| Formula | Symmetry | Method | Result |
|---|---|---|---|
| BeAu2 | I4/mmm | PBEsol | unit cell volume 83.92 Å³; number of formula units Z 2; volume per atom 13.99 Å³ |
| rhombohedral bismuth(III) selenide | - | PBE+D3(BJ) | unit cell volume (hexagonal axes, Z = 3) 422.9 Å³ |